## FeNi2 [Cmcm]
GGA-PBEsol results
magnetic moment: 3.89 μB per formula unit

## CuIn2PS2 [#8]
HSE results
net moment: 0.00 μB/formula unit

## MnMo2O4 [#63]
r2SCAN+U results
total magnetic moment: 0.00 μB/formula unit

## Cu2CoGeSe4 [#31]
r²SCAN results
total spin moment: 0.00 μB/formula unit

## CoAu2InSb [P3m1]
WC results
remark: another spin order may be lower
total magnetic moment per formula unit: 1.53 μB

## BaCdS2 [#63]
r²SCAN results
total magnetic moment: 0.00 μB per formula unit

## MgHfCoPt [F-43m]
r²SCAN results
total magnetic moment: 0.00 μB/formula unit

## Mg3ZnTe4 [#215]
HSE results
magnetic moment per formula unit: 0.00 μB

## Ba2CrNbO6 [#225]
BLYP results
remark: not the ground state
total magnetic moment per formula unit: 3.0 μB

## LiV6Cu7 [#12]
r²SCAN results
total spin moment: 0.00 μB per formula unit

## Mg2Zr5O12 [#2]
r²SCAN results
magnetic moment per formula unit: 0.00 μB

## BaSiH2 [#62]
r2SCAN+rVV10 results
total spin moment: 0.00 μB per formula unit